DFT results

Task: estimate the r²SCAN+U result for RbZrVF7 in Cmcm.
Answer: largest spin moment within a sphere 2.27 μB